First-principles data

tetragonal AgAuGa<sub>2</sub>Te<sub>4</sub> in I-4
functional: HSE06 with spin–orbit coupling
n<sub>i</sub>(300 K): 1.7e+13 per cm³
n<sub>i</sub>(600 K): 1.8e+16 per cm³
n<sub>i</sub>(900 K): 2.6e+17 per cm³

monoclinic Cu<sub>2</sub>CdSnTe<sub>3</sub>S in Cm
functional: r²SCAN with spin–orbit coupling
remark: The undoped crystal's own electrons and holes change the coefficient by 10 μV/K or more up to 10¹⁸ per cm³ at 300 K, up to 10¹⁹ at 600 K and up to 10²⁰ at 900 K, and the second set's often at heavier doping and lower temperature too. Those values, of which some even have their sign reversed, hang on the gap, and on giving electrons and holes the same relaxation time. r2SCAN usually makes a gap too narrow. HSE06 gives these bands a gap of 0.62 eV
n<sub>i</sub>(300 K): 5.7e+17 per cm³
n<sub>i</sub>(600 K): 6e+18 per cm³
n<sub>i</sub>(900 K): 2e+19 per cm³

rhombohedral YAg<sub>3</sub>S<sub>3</sub> in R-3
functional: r²SCAN with spin–orbit coupling
n<sub>i</sub>(900 K): 4.1e+15 per cm³

monoclinic Ta<sub>2</sub>PtSe<sub>7</sub> in C2/m
functional: HSE06 with spin–orbit coupling
n<sub>i</sub>(300 K): 2.1e+20 per cm³
n<sub>i</sub>(600 K): 2.2e+20 per cm³
n<sub>i</sub>(900 K): 2.5e+20 per cm³

tetragonal AgIn<sub>2</sub>AsS<sub>2</sub> in I-4m2
functional: HSE06 with spin–orbit coupling
n<sub>i</sub>(600 K): 7.8e+15 per cm³
n<sub>i</sub>(900 K): 2.1e+17 per cm³

hexagonal LiNdGe in P-62m
functional: r²SCAN with spin–orbit coupling
remark: The undoped crystal's own electrons and holes change the coefficient by 10 μV/K or more up to 10²⁰ per cm³ at 300 K, up to 10²⁰ at 600 K and up to 10²¹ at 900 K, and the second set's often at heavier doping and lower temperature too. Those values, of which some even have their sign reversed, hang on the overlap, and on giving electrons and holes the same relaxation time. r2SCAN can close a real gap. In the DFT code and without spin-orbit coupling, HSE06 gives these bands no gap
n<sub>i</sub>(300 K): 1.2e+19 per cm³
n<sub>i</sub>(600 K): 4.4e+19 per cm³
n<sub>i</sub>(900 K): 1e+20 per cm³

TeSe2 in R-3m
functional: r²SCAN with spin–orbit coupling
remark: The undoped crystal's own electrons and holes change the coefficient by 10 μV/K or more up to 10¹⁹ per cm³ at 300 K, up to 10²⁰ at 600 K and up to 10²⁰ at 900 K, and the second set's often at heavier doping and lower temperature too. Those values, of which some even have their sign reversed, hang on the gap, and on giving electrons and holes the same relaxation time. r2SCAN usually makes a gap too narrow. HSE06 gives these bands a gap of 0.21 eV
n<sub>i</sub>(300 K): 5.9e+17 per cm³
n<sub>i</sub>(600 K): 5.8e+18 per cm³
n<sub>i</sub>(900 K): 2e+19 per cm³

monoclinic YSbS<sub>3</sub> in P2<sub>1</sub>/m
functional: r²SCAN with spin–orbit coupling
remark: The undoped crystal's own electrons and holes change the coefficient by 10 μV/K or more up to 10¹⁸ per cm³ at 900 K, and the second set's often at heavier doping and lower temperature too. Those values hang on the gap, and on giving electrons and holes the same relaxation time. r2SCAN usually makes a gap too narrow. HSE06 gives these bands a gap of 1.36 eV
n<sub>i</sub>(600 K): 8e+15 per cm³
n<sub>i</sub>(900 K): 3.8e+17 per cm³

monoclinic AgInTeSe in Cc
functional: r²SCAN with spin–orbit coupling
remark: The undoped crystal's own electrons and holes change the coefficient by 10 μV/K or more up to 10¹⁸ per cm³ at 600 K and up to 10¹⁹ at 900 K, and the second set's often at heavier doping and lower temperature too. Those values, of which some even have their sign reversed, hang on the gap, and on giving electrons and holes the same relaxation time. r2SCAN usually makes a gap too narrow. HSE06 gives these bands a gap of 0.81 eV
n<sub>i</sub>(300 K): 1.2e+15 per cm³
n<sub>i</sub>(600 K): 1.9e+17 per cm³
n<sub>i</sub>(900 K): 1.5e+18 per cm³

monoclinic AuBS<sub>2</sub> in C2/c
functional: r²SCAN with spin–orbit coupling
n<sub>i</sub>(900 K): 1.6e+16 per cm³

monoclinic BiCuO<sub>2</sub> in P2<sub>1</sub>/m
functional: HSE06 with spin–orbit coupling
n<sub>i</sub>(900 K): 3.2e+15 per cm³

monoclinic Bi<sub>3</sub>AsTe<sub>3</sub> in P2<sub>1</sub>/m
functional: r²SCAN with spin–orbit coupling
remark: The undoped crystal's own electrons and holes change the coefficient by 10 μV/K or more up to 10²⁰ per cm³ at 300 K, up to 10²¹ at 600 K and up to 10²¹ at 900 K, and the second set's often at heavier doping and lower temperature too. Those values, of which some even have their sign reversed, hang on the overlap, and on giving electrons and holes the same relaxation time. r2SCAN can close a real gap. HSE06 gives these bands no gap
n<sub>i</sub>(300 K): 7e+19 per cm³
n<sub>i</sub>(600 K): 1.5e+20 per cm³
n<sub>i</sub>(900 K): 2.8e+20 per cm³

D022 VAl<sub>3</sub>
functional: HSE06 with spin–orbit coupling
n<sub>i</sub>(300 K): 1.3e+20 per cm³
n<sub>i</sub>(600 K): 2.3e+20 per cm³
n<sub>i</sub>(900 K): 3.4e+20 per cm³

Cu2HgGeTe2S2 in Fmm2
functional: r²SCAN with spin–orbit coupling
remark: The undoped crystal's own electrons and holes change the coefficient by 10 μV/K or more up to 10²⁰ per cm³ at 300 K, up to 10²⁰ at 600 K and up to 10²¹ at 900 K, and the second set's often at heavier doping and lower temperature too. Those values, of which some even have their sign reversed, hang on the overlap, and on giving electrons and holes the same relaxation time. r2SCAN can close a real gap. HSE06 gives these bands a gap of 0.40 eV
n<sub>i</sub>(300 K): 1.4e+19 per cm³
n<sub>i</sub>(600 K): 3.2e+19 per cm³
n<sub>i</sub>(900 K): 6.4e+19 per cm³

monoclinic YTa<sub>3</sub>N<sub>6</sub> in P2<sub>1</sub>/m
functional: r²SCAN with spin–orbit coupling
remark: The undoped crystal's own electrons and holes change the coefficient by 10 μV/K or more up to 10¹⁹ per cm³ at 900 K, and the second set's often at heavier doping and lower temperature too. Those values hang on the gap, and on giving electrons and holes the same relaxation time. r2SCAN usually makes a gap too narrow. HSE06 gives these bands a gap of 1.29 eV
n<sub>i</sub>(600 K): 3.4e+16 per cm³
n<sub>i</sub>(900 K): 1e+18 per cm³

orthorhombic AuInGeS<sub>3</sub> in Cmcm
functional: HSE06 with spin–orbit coupling
n<sub>i</sub>(600 K): 2.2e+14 per cm³
n<sub>i</sub>(900 K): 2.5e+16 per cm³

tetragonal Hg<sub>3</sub>CdS<sub>4</sub> in I-42m
functional: HSE06 with spin–orbit coupling
n<sub>i</sub>(600 K): 6.4e+15 per cm³
n<sub>i</sub>(900 K): 1.8e+17 per cm³

orthorhombic CdZnO<sub>2</sub> in Pmn2<sub>1</sub>
functional: r²SCAN with spin–orbit coupling
remark: The undoped crystal's own electrons and holes change the coefficient by 10 μV/K or more up to 10¹⁹ per cm³ at 600 K and up to 10²⁰ at 900 K, and the second set's often at heavier doping and lower temperature too. Those values, of which some even have their sign reversed, hang on the gap, and on giving electrons and holes the same relaxation time. r2SCAN usually makes a gap too narrow. HSE06 gives these bands a gap of 1.47 eV
n<sub>i</sub>(300 K): 6.8e+15 per cm³
n<sub>i</sub>(600 K): 8.4e+17 per cm³
n<sub>i</sub>(900 K): 5.5e+18 per cm³

Ag2HgGeTe3S in Cm
functional: HSE06 with spin–orbit coupling
n<sub>i</sub>(300 K): 1.6e+13 per cm³
n<sub>i</sub>(600 K): 2.8e+16 per cm³
n<sub>i</sub>(900 K): 5.7e+17 per cm³

tetragonal Ba<sub>4</sub>BiSbO in I4mm
functional: r²SCAN with spin–orbit coupling
remark: The undoped crystal's own electrons and holes change the coefficient by 10 μV/K or more up to 10¹⁹ per cm³ at 900 K, and the second set's often at heavier doping and lower temperature too. Those values hang on the gap, and on giving electrons and holes the same relaxation time. r2SCAN usually makes a gap too narrow. HSE06 gives these bands a gap of 0.70 eV
n<sub>i</sub>(300 K): 1.1e+14 per cm³
n<sub>i</sub>(600 K): 7.7e+16 per cm³
n<sub>i</sub>(900 K): 1e+18 per cm³

ZnIn3AsSe4 in P1
functional: r²SCAN with spin–orbit coupling
n<sub>i</sub>(600 K): 1.6e+14 per cm³
n<sub>i</sub>(900 K): 1.6e+16 per cm³

MgIn2Te2Se2 in C2
functional: HSE06 with spin–orbit coupling
n<sub>i</sub>(900 K): 4.5e+14 per cm³

RuMo2Se4 in P-1
functional: r²SCAN with spin–orbit coupling
remark: The undoped crystal's own electrons and holes change the coefficient by 10 μV/K or more up to 10¹⁸ per cm³ at 600 K and up to 10¹⁹ at 900 K, and the second set's often at heavier doping and lower temperature too. Those values, of which some even have their sign reversed, hang on the gap, and on giving electrons and holes the same relaxation time. r2SCAN usually makes a gap too narrow. HSE06 gives these bands a gap of 0.85 eV
n<sub>i</sub>(300 K): 8e+14 per cm³
n<sub>i</sub>(600 K): 5.5e+17 per cm³
n<sub>i</sub>(900 K): 7.6e+18 per cm³

rhombohedral CdAlSbSe in R3m
functional: r²SCAN with spin–orbit coupling
remark: The undoped crystal's own electrons and holes change the coefficient by 10 μV/K or more up to 10¹⁸ per cm³ at 900 K, and the second set's often at heavier doping and lower temperature too. Those values hang on the gap, and on giving electrons and holes the same relaxation time. r2SCAN usually makes a gap too narrow. HSE06 gives these bands a gap of 1.06 eV
n<sub>i</sub>(600 K): 6.9e+15 per cm³
n<sub>i</sub>(900 K): 1.6e+17 per cm³